First-principles data

[GGA-PBEsol] HfNbPd4 [Pmmm, #47]: lowest optical phonon frequency at Γ (imaginary shown as negative) = 92.58 cm-1